Simulation summary

| compound | symmetry | theory | result |
|---|---|---|---|
| ScSbTe | P4/nmm | r2SCAN meta-GGA | unit cell volume 165.8 Å³; number of atoms in the cell 6; volume per atom 27.63 Å³ |
| Sr7Ag8Cr(AsO4)8 | P1 | HSE06 hybrid DFT | unit cell volume 842.2 Å³; number of formula units Z 1 |
| AgAlS2 | P3m1 | DFT (PBEsol) | unit cell volume (4 atoms) 71.50 Å³; volume per atom 17.88 Å³ |
| IrSb3 | Im-3 | optB88-vdW | unit cell volume 833.9 Å³; number of atoms in the cell 32; volume per atom 26.06 Å³ |
| MnNi3Co | I4mm | MACE-MPA-0 (machine-learned potential) | unit cell volume 115.5 Å³; number of atoms in the cell 10 |
| Zn4S3Se | Pm | Stillinger-Weber (force field) | unit cell volume (8 atoms) 165.9 Å³; volume per atom 20.74 Å³ |
| Sn4C3Ge | R3m | DFT (PBE) | unit cell volume (hexagonal axes, Z = 3) 463.4 Å³ |
| PdN2F14 | I4/m | HSE06+D3 | unit cell volume (Z = 2) 443.5 Å³; volume per atom 13.04 Å³ |
| Li2AgCrF8 | Cmmm | r2SCAN+U | unit cell volume 275.0 Å³; number of atoms in the cell 24; volume per atom 11.46 Å³ |
| Sc2YAlO6 | R-3 | r2SCAN meta-GGA | unit cell volume (hexagonal axes) 353.6 Å³; number of atoms in the cell 30 |
| HfZrTiN2 | Cm | DFT (PBEsol) | unit cell volume (Z = 4) 260.4 Å³ |
| SrWO4 | P2_1/c | r2SCAN meta-GGA | unit cell volume 376.6 Å³; number of formula units Z 4 |
| HfTi5Si4 | P4/m | r2SCAN meta-GGA | unit cell volume 156.0 Å³; number of formula units Z 1; volume per atom 15.60 Å³ |
| TiGeO4 | I-4m2 | r2SCAN meta-GGA | unit cell volume 131.7 Å³; number of atoms in the cell 12; volume per atom 10.97 Å³ |
| Hf2Ti3TaN6 | Cm | r2SCAN meta-GGA | unit cell volume (Z = 2) 251.0 Å³ |
| Mg3Ni8In | R3m | r2SCAN meta-GGA | unit cell volume (hexagonal axes, Z = 3) 467.3 Å³ |
| ZrTi3O8 | Cmmm | rigid-ion Morse (force field) | unit cell volume 265.0 Å³; number of atoms in the cell 24 |
| Ba2Pd4Ag3In3 | Pmm2 | r2SCAN meta-GGA | unit cell volume 271.6 Å³; number of formula units Z 1 |
| Y3NiHfN5 | R3m | r2SCAN meta-GGA | unit cell volume (hexagonal axes, Z = 3) 470.1 Å³; volume per atom 15.67 Å³ |
| SnSi3 | R3m | DFT-LDA | unit cell volume (hexagonal axes) 271.1 Å³; number of atoms in the cell 12 |
| Tl3TmU3O12 | R-3m | r2SCAN meta-GGA | unit cell volume (hexagonal axes) 931.4 Å³; number of atoms in the cell 57; volume per atom 16.34 Å³ |
| zeta-Nb2O5 | - | r2SCAN meta-GGA | unit cell volume 338.0 Å³; number of atoms in the cell 28 |
| pilsenite (Bi4Te3) | R-3m | DFT-LDA | unit cell volume (hexagonal axes) 690.9 Å³; number of formula units Z 3 |
| Na4CoO3 | Cc | DFT (PBE) | unit cell volume 480.6 Å³; number of formula units Z 4; volume per atom 15.02 Å³ |
| Y3AuZn2 | P4/mmm | DFT (PBEsol) | unit cell volume (Z = 1) 131.2 Å³ |
| PtAu | Fd-3m | RPBE | unit cell volume (32 atoms) 549.6 Å³; volume per atom 17.18 Å³ |
| NiRh2Pt6 | C2/m | r2SCAN meta-GGA | unit cell volume (Z = 2) 262.4 Å³; volume per atom 14.58 Å³ |
| YInTe3 | C2/m | r2SCAN+rVV10 | unit cell volume (20 atoms) 720.0 Å³; volume per atom 36.00 Å³ |
| In2P2SnO8 | P-3 | rev-vdW-DF2 | unit cell volume (Z = 1) 209.0 Å³ |
| Mo6PtNi | P4/mmm | PBE+rVV10L | unit cell volume 119.3 Å³; number of formula units Z 1; volume per atom 14.91 Å³ |
| NaZn2AlTe4 | I-42m | HSE06 hybrid DFT | unit cell volume (16 atoms) 504.1 Å³; volume per atom 31.51 Å³ |
| MgAl2GeN4 | I-42m | r2SCAN meta-GGA | unit cell volume 176.6 Å³; number of formula units Z 2; volume per atom 11.04 Å³ |